Calculated properties

Within r²SCAN, As1 Ba1 Ru1 [P4/nmm] ((001) biaxial strain, ε = +2%) (remark: without LO-TO splitting) is found to have a highest phonon wavenumber at q = 0 (without LO–TO splitting) of 251 cm-1. ordered Mg4.5Cd0.5Au3 [P-6] (dopants close together) was studied in HSE12s (remark: doubtful: it includes the strain energy of another functional's geometry), where its E(pair) − E(isolated defects) equals 0.074 eV. Al1 Mn3 O8 Rb1 [Cm] was studied in r2SCAN+U, where its mean atomic volume equals 10.6 Å3/atom. Within r2SCAN+SOC, electron transport in P4 Si1 Sn1 Zn2 [I-4] is found to have a Seebeck coefficient at room temperature and a carrier concentration of 1e+18 cm⁻³ of -392 uV/K, a Seebeck coefficient at room temperature and a carrier concentration of 1e+19 cm⁻³ of -205 uV/K, a Seebeck coefficient at room temperature and a carrier concentration of 1e+20 cm⁻³ of -82 uV/K and a Seebeck coefficient at room temperature and a carrier concentration of 1e+21 cm⁻³ of -54 uV/K. AgHg2AlS4 [I-4] was studied in DD-r2SCANH with spin-orbit coupling, where its lowest direct band-to-band transition energy minus band gap in DD-r2SCANH equals 0.00 eV. Holes in NaHF2 [I4/mcm] was studied in HSE06+SOC, where its Seebeck coefficient at 600 K and a carrier concentration of 1e+18 cm⁻³ equals 915 uV/K, its Seebeck coefficient at 600 K and a carrier concentration of 1e+19 cm⁻³ equals 716 uV/K, its Seebeck coefficient at 600 K and a carrier concentration of 1e+20 cm⁻³ equals 518 uV/K and its Seebeck coefficient at 600 K and a carrier concentration of 1e+21 cm⁻³ equals 320 uV/K. Within HSE06+SOC, Ga1 N3 Sr3 [P63/m] is found to have an intrinsic Seebeck coefficient at 900 K with DOS scattering of -756 uV/K. Within MACE-MPA-0 (machine-learned potential), Ir3 V2 Zn1 [P4/mmm] (remark: without LO-TO splitting) is found to have a highest phonon wavenumber at q = 0 (without LO–TO splitting) of 278 cm-1. Fe1 O3 Sc1 [P63/mmc] was studied in r²SCAN, where its average iron spin moment with its induced spin polarisation included equals 4.69 μ_B. CrPt5As [P4/mmm] was studied in r²SCAN, where its magnetic moment at the Cr site equals 3.30 μ_B. NaPd2Te3 [R3m] was studied in r2SCAN with the coupling to phonons, where its γ (r2SCAN) equals 13.75 mJ/(mol K²). RuBiSe [P21/c] was studied in r²SCAN, where its D_calc equals 10.15 g/cm3, its mean nearest-neighbour distance equals 2.535 angstrom, its lattice parameter a equals 6.549 angstrom, its unit-cell edge length b equals 6.445 angstrom, its c lattice constant equals 6.567 angstrom and its lattice angle β of the conventional cell equals 113.3 deg.